[r2SCAN] gadolinium nickel boride GdNi2B2 (C2/c), (110) slab: electron work function = 2.61 eV
[r2SCAN] (310)-oriented ScIn(PO4)2 surface (I-4m2), top layer O, then O, InPO (out of InPO2) and O, from the bulk band edges: E_vac − E_VBM = 8.36 eV
[TASK] CdSiP2 (I-42d): effective mass of electrons = 0.35 m0
[r2SCAN] intermetallic U2Os2Zn (Immm): formation energy per atom = -0.20 eV/atom
[r2SCAN+rVV10] fcc Pd(111)/monoclinic HgCdO2(11-1) interface, lattice match 2: closest atomic contact across the interface = 2.07 angstrom, interfacial dipole = 0.583 eV
[r2SCAN+rVV10] PbTiO3 (lead titanate) (C2/m): incompressibility = 89 GPa; vs expt.: PbTiO3 (tetragonal perovskite, P4mm): bulk modulus = 85.7 GPa (X-ray diffraction)
[r2SCAN+rVV10] Mo0.75W0.25S2/SnSe2 bilayer: interlayer binding energy = 15.10 meV/Å², interlayer distance = 3.445 angstrom, interfacial dipole = 0.027 eV
[r2SCAN] Ir5Zn2SiB2 (P4/mbm): formation energy per atom = -0.40 eV/atom
[r2SCAN] (10-10)-oriented D019 Fe3Ge surface (P63/mmc): electron work function = 4.65 eV
[r2SCAN] intermetallic La2Pt15Ag2 (R-3m): electron occupation of the 4d subshell per silver atom = 9.8, band center ε_4d − EF of occupied Ag states = -4.44 eV
[r2SCAN] Ca7H12Cl2 (P-6): max. phonon frequency = 1168 cm-1, mean vibrational frequency = 588 cm-1, Debye temperature ΘD based on the mean phonon frequency ⟨ω⟩ = 1128 K, largest phonon band gap = 311 cm-1, zero-point vibrational energy = 109.4 meV atom⁻¹, constant-volume specific heat capacity at 298 K = 0.802 kJ/(kg K)
[r2SCAN] intermetallic Sc2ZrGa (P4/mmm): Bader partial charge averaged over Sc sites = 1.08 e, Bader partial charge averaged over Zr sites = -0.11 e, Bader partial charge averaged over Ga sites = -2.05 e
[r2SCAN] scandium tin sulfide Sc5Sn3S (P63/mcm): Sc 3d projected DOS at the Fermi level (states/eV per Sc atom) = 0.86, Sn 5s projected DOS at the Fermi level (states/eV per Sn atom) = 0.005, Sn 5p projected DOS at the Fermi level (states/eV per Sn atom) = 0.055, S 3p projected DOS at the Fermi level (states/eV per S atom) = 0.038
[r2SCAN+rVV10] C16H12BrNO3 (P-1): NN H–O separation = 0.98 angstrom, NN H–N separation = 1.03 angstrom, NN C–H separation = 1.08 angstrom, NN C–O separation = 1.22 angstrom, shortest C–C distance = 1.38 angstrom, NN C–Br separation = 1.90 angstrom
[r2SCAN+U] cesium plutonium bromide Cs2PuBr6 (Fm-3m): highest spin moment in any atom-centred sphere = 4.03 μB
[r2SCAN] α-NaAlO2 (R-3m), at 600 K: heat-carrier mean free path (median) = 4.8 nm, median velocity of the phonons responsible for heat conduction = 4.7 km/s, median relaxation time of heat-carrying phonons = 1.1 ps
[r2SCAN] Li8SiO6 (P63cm) (remark: without LO-TO splitting): highest Γ-point phonon frequency = 936 cm-1
[r2SCAN] potassium iridium beryllium hydride KIrBeH6 (P312): atomization energy per atom with SOC = 3.07 eV/atom
[r2SCAN+rVV10] cobalt palladium tantalum sulfide Co2PdTa4S12 (C2/m): Vzz at the Co nucleus = -6.86 ×10²¹ V/m², asymmetry parameter of the electric field gradient at Co = 0.15, Co NQCC (absolute value) = 69.6 MHz, frequency of the uppermost Co NQR line = 14.9 MHz
[r2SCAN] MgPb2S2Se (I4/mmm): unit-cell edge length a = 4.137 angstrom, lattice parameter c = 17.47 angstrom
[r2SCAN] YScCu2Ge2 (P-3m1): average Bader volume of Y = 15.8 Å³, average Bader volume of Sc = 11.0 Å³, average Bader volume of Cu = 16.2 Å³, average Bader volume of Ge = 23.5 Å³
[r2SCAN+rVV10] C22H28CoN2O10 (P-1): bulk modulus divided by modulus of rigidity = 2.81, longitudinal speed of sound = 3.68 km/s, S-wave velocity VS = 1.81 km/s, average sound velocity = 2.03 km/s, Debye temperature TD = 289 K, κL,min = 0.93 W m⁻¹ K⁻¹
[r2SCAN with HSE06 band edges] lutetium zirconium oxide Lu4Zr3O12 (P1), Zr_Lu center, site 1a at 0.09 0.55 0.25 (remark: further charges may be stable): zero-phonon line energy E_ZPL for capture of a hole by the defect with charge 0 = 5.01 eV, lattice relaxation energy for hole capture by the 0 charge state = 0.83 eV, ⟨ħω⟩ (h⁺ capture, initial q = 0) = 68 meV, S (Huang–Rhys, lower bound) for h⁺ capture at q = 0 = 12.3, classical barrier for nonradiative hole capture in charge state 0 = 5.23 eV, free-to-bound emission peak (radiative hole capture, initial q = 0) = 4.17 eV
[r2SCAN+rVV10] NpO2(NO3)2·3H2O (P-1): electron occupation of the 6d subshell per neptunium atom = 1.6, VBM-referenced center of mass of the occupied Np 6d partial DOS = -4.33 eV, electron occupation of the 5f subshell per neptunium atom = 3.7, VBM-referenced center of mass of the occupied Np 5f partial DOS = -2.04 eV, electron occupation of the 2p subshell per nitrogen atom = 1.8, VBM-referenced center of mass of the occupied N 2p partial DOS = -8.50 eV
[HSE06 + SOC] GaAs0.125P0.875/AlP, (001) orientation, at the in-plane lattice constant of GaAs: conduction band offset ΔEc (positive if lower in GaAs0.125P0.875) = -0.402 eV, valence band offset ΔEv (positive if lower in AlP) = 0.673 eV, theoretical band gap of GaAs0.125P0.875 = 1.615 eV, theoretical band gap of AlP = 1.886 eV
[PBEsol+DMFT] intermetallic Y3PdLi2 (P4/mmm): max. long-lived d moment (PM state) = 0.017 μB, largest instantaneous d-electron local moment = 0.759 μB, quasiparticle mass renormalization = 1.002
[r2SCAN+U] tetragonal spinel copper chromite: bulk modulus divided by modulus of rigidity = 2.28, longitudinal speed of sound = 7.43 km/s, S-wave velocity VS = 3.91 km/s, average sound velocity = 4.37 km/s, Debye temperature TD = 601 K, κL,min = 1.8 W m⁻¹ K⁻¹
[Boltzmann equation in r2SCAN+rVV10, with Cd's mass set to 65.4] magnesium cadmium selenide MgCdSe2 (Pmn21), temperature: 300, mass of: Cd, mass: 65.4: off-diagonal share of the phonon thermal conductivity at 300 K from r2SCAN Boltzmann transport with one atomic species assigned a different mass = 1.00 %, relative weight of four-phonon processes in the scattering of heat-conducting phonons at 300 K after changing the mass of one atomic species (r2SCAN Boltzmann transport) = 20.0 %, κ-weighted median phonon MFP at 300 K with mass substitution on one element (Boltzmann transport, r2SCAN meta-GGA) = 108.8 nm, a-axis lattice thermal conductivity κ_lat at 300 K with mass substitution on one element (r2SCAN, phonon BTE) = 7.54 W m⁻¹ K⁻¹, phonon thermal conductivity along the b axis at T = 300 K from r²SCAN Boltzmann transport calculations with the mass of one atomic species modified = 6.16 W m⁻¹ K⁻¹, κL along c at 300 K (r2SCAN BTE, mass of one atomic species changed) = 6.80 W m⁻¹ K⁻¹
[PET-OMAD-S (machine-learned potential)] InAl3As2Sb2 (R3m), +3% biaxial strain in the (0001) plane, other dimensions held: strain energy per atom = 19.04 meV atom⁻¹, ⟨σ∥⟩ (tension positive) = 3.492 GPa
[rVV10] 2H-niobium disulfide (P63/mmc), I_S center, 1 in 16: substitutional energy = 0.08 eV
[r2SCAN, for the best-conducting or the mean polarisation] manganese platinum antimonide MnPtSb (F-43m): lowest plasmon energy for the electric field along the most conductive direction or averaged over directions = 1.62 eV
[HSE06 + SOC] cubic YOF (F-43m), holes: Seebeck coefficient at 600 K and a carrier concentration of 1e+18 cm⁻³ = 959 uV/K, Seebeck coefficient at 600 K and a carrier concentration of 1e+19 cm⁻³ = 760 uV/K, Seebeck coefficient at 600 K and a carrier concentration of 1e+20 cm⁻³ = 562 uV/K, Seebeck coefficient at 600 K and a carrier concentration of 1e+21 cm⁻³ = 365 uV/K